First-principles data

Q: What does MACE-MPA-0 (machine-learned potential) give for tetragonal Pt5Pd3 in P4/mmm?
A: The volume of the conventional unit cell is 124.2 Å³ and the number of atoms in the cell is 8.